AIS (space group P3m1) | r²SCAN | unit cell volume 86.68 Å³ | number of atoms in the cell 4 | volume per atom 21.67 Å³
KCoO2 (space group P4/nmm) | r²SCAN | unit cell volume 113.4 Å³ | number of formula units Z 2
TiMo4 (space group R-3m) | r²SCAN | unit cell volume (hexagonal axes, 15 atoms) 234.2 Å³ | volume per atom 15.61 Å³
CdSnSTe (space group P3m1) | PET-MAD-S 1.6 (machine-learned potential) | unit cell volume (4 atoms) 138.3 Å³